{"compound": "MoSeTe", "space_group": "P-3m1", "system": "nanosheet, 1 layer", "method": "PET-OMAD-S (machine-learned potential)", "remark": "doubtful: it includes the strain energy of another functional's geometry", "E_f [eV/atom]": -0.43}